First-principles data

With hybrid DFT (HSE06), we obtain for ScAl2B28 (P1) a calculated bandgap of 0.65 eV.
Calculations on PbFe2I6 (lead iron iodide) (C2/m, #12) with rVV10 (remark: doubtful: two programs disagree under rVV10) yield a calculated bandgap of 0.26 eV.
With hybrid DFT (HSE06), we obtain for PdTi4S8 (palladium titanium sulfide) (C2/m, #12) a calculated bandgap of 0.00 eV.
Calculations on In2Ta3S6 (indium tantalum sulfide) (R32, #155) with DFT (r2SCAN) yield a calculated bandgap of 0.00 eV.